Computed values

| formula | space group | method | atomic volume [Å^3/atom] |
|---|---|---|---|
| MoVS3Se | Cm, no. 8 | r2SCAN+D3(BJ) | 18.1 |